Computed values

compound & symmetry & functional & unit cell volume [Å³] & number of atoms in the cell \\
\hline
MoN & C2/m & rev-vdW-DF2 & 92.84 & 8 \\